Task: estimate the DFT-r2SCAN result for Co2TiIn (Fm-3m).
Answer: ħω_p 3.64 eV, Fermi-surface rms average of vF 4.87 ×10⁵ m/s and figure of merit ρ0λ 19.1 ×10⁻¹⁶ Ω m²